Simulation summary

crystal; symmetry; case; theory; result
fcc cobalt; -; substitutional Pd impurity (PdCo), substituted fraction x = 1/27; DFT (PBEsol); "lattice constant a 3.485 Å; mean dopant–neighbour distance over the 12 closest atoms 2.512 Å; change in average atomic volume 1.721 %"
NaB2F7; C2/c; -; r2SCAN+rVV10; total magnetic moment per atom 0.00 μB/atom
TiRu2Al; P4/mmm; +1% [001] uniaxial strain; DFT (PBE); lowest q = 0 optical phonon frequency ν_opt (minus sign if imaginary) 148.4 cm^-1
Mg3HgSe4; P-43m; -; hybrid DFT (HSE06); theoretical smallest valence-to-conduction band separation at the same k-point 2.33 eV
B2 CoGa; Pm-3m; -; DFT (r2SCAN); theoretical bandgap energy 0.00 eV
Ba4CaSn3; I4/mcm; -; DFT (r2SCAN); total magnetic moment per atom 0.00 μB/atom
CdThF6; P21/m; -; hybrid DFT (HSE06); theoretical bandgap energy 7.48 eV
CsMgAs; P4/nmm; -; DFT (PBE); theoretical bandgap energy 1.09 eV